{"compound": "rhombohedral ordered Ge₀.₂Si₀.₈C", "space_group": "R3m, rhombohedral", "method": "PET-OMat-S (machine-learned potential)", "unit cell volume (hexagonal axes) [Å³]": 324.1, "number of atoms in the cell": 30}
{"compound": "rhombohedral tellurium(VI) oxide (TeO₃)", "space_group": "R3̄c, rhombohedral", "method": "LAK", "unit cell volume (hexagonal axes, Z = 6) [Å³]": 279.4}
{"compound": "Cs2NpF6", "space_group": "P-3m1", "method": "r²SCAN+U", "unit cell volume (Z = 1) [Å³]": 187.7, "volume per atom [Å³]": 20.86}
{"compound": "Ba3Pd7B2", "space_group": "R-3m", "method": "DFT (r2SCAN)", "unit cell volume (hexagonal axes, 36 atoms) [Å³]": 675.7}